[hybrid DFT (HSE06)] O4TaTb (C2/c), Tb_i (remark: 4f levels left out): transition level above valence band (+3/+2) = 3.77 eV, transition level below conduction band (+3/+2) = 1.94 eV, transition level above valence band (+2/+1) = 4.12 eV, transition level below conduction band (+2/+1) = 1.58 eV, transition level above valence band (+1/0) = 4.70 eV, transition level below conduction band (+1/0) = 1.01 eV
[DFT (r2SCAN)] Ag5F2S (Cm) (remark: metallic, and in good metals electrons carry most of the heat): bulk over shear modulus = 5.13, longitudinal sound speed = 3.45 km/s, transverse sound speed = 1.36 km/s, mean sound speed = 1.54 km/s, Debye temperature = 180 K, minimum lattice thermal conductivity = 0.53 W/(m K)
[LC-ωPBE] As2Na2Th (P-3m1): elastic constant C33 = 70.34 GPa, elastic constant C44 = 31.25 GPa, Poisson's ratio (Hill average) = 0.234, longitudinal speed of sound in a polycrystal = 4.183 km/s, transverse speed of sound in a polycrystal = 2.466 km/s, elastic Debye temperature = 275.4 K
[DFT (r2SCAN)] BiHf3N2 (P63/mmc), (0001) surface: work function = 4.52 eV
[DFT (r2SCAN)] CsLiCdSe2 (P2/c): energy relative to the I-4m2 order = 10.59 meV/atom
[DFT (r2SCAN)] Fe8Hf3Zn (R3m): sizes of spin moments (with spin-orbit coupling, Hf) = 0.54 μB, sizes of spin moments (with spin-orbit coupling, Fe) = 2.44 μB, net spin moment (with spin-orbit coupling) = 15.57 μB per formula unit
[DFT (r2SCAN)] Ga4LaRh2Sr (Amm2): states at the Fermi level per eV per atom of its element (Sr 4d) = 0.29, states at the Fermi level per eV per atom of its element (La 5d) = 0.57, states at the Fermi level per eV per atom of its element (La 4f) = 0.077, states at the Fermi level per eV per atom of its element (Rh 4d) = 0.41, states at the Fermi level per eV per atom of its element (Ga 4s) = 0.050, states at the Fermi level per eV per atom of its element (Ga 4p) = 0.37
[DFT (r2SCAN)] Nb6VW2 (C2/m): width of hyperbolic range = 0.00 eV, mean interband ε2 from 800 to 2500 nm = 37